{"compound": "rock-salt HoN", "method": "DFT (r2SCAN)", "remark": "4f moments left out", "magnetic moment [μB per formula unit]": 0.00}
{"compound": "Rb2S2", "space_group": "P-62m", "method": "r2SCAN+rVV10", "magnetic moment [μB per formula unit]": 0.00}
{"compound": "AgIr3Ni2", "space_group": "#156", "method": "DFT (PBEsol)", "remark": "another spin order may be lower", "magnetic moment [μB per formula unit]": 1.50}
{"compound": "TiAlGa2O6", "space_group": "#146", "method": "DFT (PBE)", "remark": "another spin order may be lower", "magnetic moment [μB per formula unit]": 0.99}
{"compound": "Y2O3", "space_group": "#148", "method": "DFT (r2SCAN)", "magnetic moment [μB per formula unit]": 0.00}
{"compound": "Hf4NiP", "space_group": "#124", "method": "DFT (r2SCAN)", "magnetic moment [μB per formula unit]": 0.00}
{"compound": "CsMgBr3", "space_group": "P63/mmc", "method": "DFT (r2SCAN)", "magnetic moment [μB per formula unit]": 0.00}
{"compound": "La4Cu3Si", "space_group": "#6", "method": "DFT (r2SCAN)", "magnetic moment [μB per formula unit]": 0.00}
{"compound": "Na2MgCuF6", "space_group": "R3", "method": "DFT (PBEsol)", "remark": "another spin order may be lower", "magnetic moment [μB per formula unit]": 1.0}
{"compound": "tetragonal Na2ZnSnS4", "method": "DFT (r2SCAN)", "magnetic moment [μB per formula unit]": 0.00}
{"compound": "Ti3Nb2Ge3", "space_group": "P63/mcm", "method": "DFT (r2SCAN)", "magnetic moment [μB per formula unit]": 0.00}
{"compound": "ScTiSbO6", "space_group": "#33", "method": "r2SCAN+rVV10", "magnetic moment [μB per formula unit]": 0.00}
{"compound": "MnPSe3", "space_group": "C2/m", "method": "LDA+U", "magnetic moment [μB per formula unit]": 0.00}
{"compound": "NaZr63", "space_group": "#229", "method": "MS2", "magnetic moment [μB per formula unit]": 0.00}
{"compound": "Co5NiGeSi", "space_group": "#59", "method": "DFT (r2SCAN)", "magnetic moment [μB per formula unit]": 7.48}
{"compound": "Rb2I6BrCl", "space_group": "P-1", "method": "r2SCAN+rVV10", "magnetic moment [μB per formula unit]": 0.00}